Calculated properties

[DFT (r2SCAN)] Ru2Sc3Zn (P4/mmm): shear modulus μ = 52 GPa, Young's modulus E = 136 GPa
[DFT (r2SCAN)] CsH3P2O7·H2O (P-1): shear modulus μ = 9.7 GPa, Young's modulus E = 25.0 GPa, Poisson ratio = 0.29, ρ = 2.77 g/cm^3, hydrostatic bulk modulus = 18.8 GPa, universal elastic anisotropy index = 1.8
[DFT (r2SCAN)] ordered Hg0.2Cd0.8 (I4/mmm): shear modulus μ = 11 GPa, Young's modulus E = 32 GPa
[r2SCAN+rVV10] ordered Mg0.5Cd0.25Zn0.25Te (Cm): shear modulus μ = 15 GPa, Young's modulus E = 41 GPa